First-principles data

formula	space group	theory	result
monoclinic Y2NBrCl2	C2/m	r²SCAN+rVV10	effective mass of electrons along the crystallographic b axis 0.94 m0; conduction-band effective mass at 8° from the a axis 2.5 m0; electron effective mass at 8° from the normal to the ab plane 16 m0
CsBiSnBr6	P312	r²SCAN+rVV10	effective mass of conduction electrons within the a–b plane 0.71 m0; electron effective mass along c 1.5 m0
Tl2CuMnCl6	I4/m	r²SCAN+U	effective mass of conduction electrons within the a–b plane 0.64 m0; electron effective mass along c 41 m0
monoclinic V2BaF8	C2/m	r²SCAN+U	effective mass of electrons along the crystallographic b axis 28 m0; conduction-band effective mass at 19° from the a axis 29 m0
Cs3ScU2Te6	C2/m	r²SCAN+rVV10	conduction-band effective mass at 2° from the a axis 0.37 m0; effective mass of electrons along the crystallographic b axis 0.39 m0; electron effective mass at 2° from the normal to the ab plane 0.72 m0
monoclinic Mn6SrO12	C2/m	r²SCAN+U	effective mass of electrons along the crystallographic b axis 1.4 m0; conduction-band effective mass at 2° from the a axis 13 m0
monoclinic Nb3K2Br9	C2/m	r²SCAN+rVV10	effective electron mass at 8° to the a* axis 4.6 m0; electron effective mass in a direction tilted 8 degrees from the c axis 6.3 m0; effective mass of electrons along the crystallographic b axis 8.7 m0
orthorhombic AgSeO4	Pnma	DFT (r2SCAN)	effective mass of electrons along the crystallographic b axis 2.8 m0; electron effective mass along c 4.0 m0; electron effective mass along a 5.8 m0
orthorhombic NaSF5	Pnma	DFT (r2SCAN)	effective mass of electrons along the crystallographic b axis 4.1 m0; electron effective mass along a 8.7 m0; electron effective mass along c 14 m0
monoclinic UScCa2S6	P2_1/c	DFT (r2SCAN)	electron effective mass along c 2.0 m0; effective mass of electrons along the crystallographic b axis 2.8 m0; conduction-band effective mass along the bc-plane normal 21 m0
monoclinic AlAgP2S6	C2	r²SCAN+rVV10	conduction-band effective mass at 6° from the a axis 0.35 m0; effective mass of electrons along the crystallographic b axis 0.38 m0; electron effective mass at 6° from the normal to the ab plane 0.91 m0
CsTaPS6	P21/c	r²SCAN+rVV10	effective mass of electrons along the crystallographic b axis 7.2 m0; conduction-band effective mass at 24° from the a axis 9.4 m0; electron effective mass at 5° from [101] 27 m0
Ni4Nb2O9	Pbcn	r²SCAN+U	electron effective mass along a 4.1 m0; electron effective mass along c 4.2 m0; effective mass of electrons along the crystallographic b axis 7.6 m0
triclinic C20H32O2Si4	P-1	r²SCAN+rVV10	electron effective mass at 10° from [101] 12 m0; effective electron mass at 25° to the a* axis 16 m0; electron effective mass at 19° from the b axis 39 m0
C10H22	P-1	r²SCAN+rVV10	electron effective mass at 21° from [110] 1.3 m0; electron effective mass at 17° from [1−10] 4.1 m0; electron effective mass at 10° from the normal to the ab plane 8.8 m0
monoclinic Y2DyTl3Se6	C2/m	r²SCAN+rVV10	effective mass of electrons along the crystallographic b axis 0.56 m0; electron effective mass along a 0.56 m0; conduction-band effective mass normal to the (001) plane 3.2 m0
U2Np3O10	P-1	r²SCAN+U	electron effective mass at 22° from [1−10] 3.1 m0; electron effective mass at 4° from [011] 6.1 m0; electron effective mass at 18° from [10−1] 18 m0
orthorhombic ZrK2Se3	Cmcm	r²SCAN+rVV10	electron effective mass along c 0.27 m0; electron effective mass along a 2.0 m0; effective mass of electrons along the crystallographic b axis 5.4 m0
monoclinic C10H12N2O6S2	P2_1/c	r²SCAN+rVV10	electron effective mass along c 0.74 m0; effective mass of electrons along the crystallographic b axis 4.2 m0
FrLiMgS2	I-4m2	r²SCAN+rVV10	effective mass of conduction electrons within the a–b plane 0.47 m0; electron effective mass along c 0.39 m0
monoclinic PaTl2LiSe4	P2/m	r²SCAN+rVV10	electron effective mass at 5° from [101] 2.1 m0; effective mass of electrons along the crystallographic b axis 4.4 m0; electron effective mass at 15° from [10−1] 10 m0
rhombohedral HgSrTl2Br6	R3	r²SCAN+rVV10	effective mass of conduction electrons within the a–b plane 1.9 m0; electron effective mass along c 1.3 m0
orthorhombic Ag2RbCl3	Immm	r²SCAN+rVV10	electron effective mass along c 0.35 m0; effective mass of electrons along the crystallographic b axis 0.36 m0; electron effective mass along a 0.43 m0
monoclinic ErDyO2Te	P2_1/m	DFT (r2SCAN)	electron effective mass at 11° from [10−1] 0.41 m0; effective mass of electrons along the crystallographic b axis 0.78 m0; electron effective mass at 18° from [101] 0.96 m0
SrPdF4	I4/mcm	DFT (r2SCAN)	effective mass of conduction electrons within the a–b plane 3.4 m0; electron effective mass along c 1.3 m0
triclinic C12H25NO5	P1	r²SCAN+rVV10	electron effective mass at 3° from the b axis 4.2 m0; effective electron mass at 2° to the a* axis 11 m0
monoclinic TiUKO5	C2/c	r²SCAN+U	effective mass of electrons along the crystallographic b axis 4.2 m0; electron effective mass at 11° from [101] 4.3 m0; electron effective mass at 7° from [10−1] 4.4 m0
triclinic C11H10N2	P-1	r²SCAN+rVV10	electron effective mass at 15° from the normal to the ab plane 3.4 m0; me* at 13° from the (010) plane normal 4.4 m0; conduction-band effective mass at 15° from the a axis 12 m0
triclinic Ni2AgF6	P-1	r²SCAN+U	electron effective mass at 5° from the b axis 2.5 m0; effective electron mass at 10° to the a* axis 3.5 m0; electron effective mass at 14° from the normal to the ab plane 13 m0
monoclinic AmBa2K3O6	C2/m	DFT (r2SCAN)	electron effective mass at 11° from [101] 4.4 m0; electron effective mass at 11° from [10−1] 5.8 m0; effective mass of electrons along the crystallographic b axis 9.1 m0
tetragonal calcium manganese germanium garnet (Ca3Mn2Ge3O12)	I4_1/a	r²SCAN+U	effective mass of conduction electrons within the a–b plane 9.1 m0
monoclinic Fe2AgBr8	C2/m	r²SCAN+U+rVV10	conduction-band effective mass at 15° from the a axis 7.0 m0; effective mass of electrons along the crystallographic b axis 8.3 m0; electron effective mass at 15° from the normal to the ab plane 9.3 m0